First-principles data

r²SCAN + SOC predicts that D022 VAl3 (remark: The undoped crystal's own electrons and holes change the coefficient by 10 μV/K or more up to 10²¹ per cm³ at 300 K, up to 10²¹ at 600 K and up to 10²¹ at 900 K, and the second set's often at heavier doping and lower temperature too. Those values hang on the overlap, and on giving electrons and holes the same relaxation time. HSE06 gives these bands no gap) has a Seebeck tensor component S_aa at 300 K without doping of 2 μV/K, a Seebeck tensor component S_aa at 600 K without doping of 4 μV/K, a Seebeck tensor component S_aa at 900 K without doping of 7 μV/K, an intrinsic Seebeck coefficient along the c axis at 300 K of 2 μV/K, an intrinsic Seebeck coefficient along the c axis at 600 K of 3 μV/K and an intrinsic Seebeck coefficient along the c axis at 900 K of 1 μV/K. r²SCAN + SOC gives the barium strontium telluride BaSr5Te6 (space group C2/m) a thermopower S (undoped, T = 900 K) of -307 μV/K.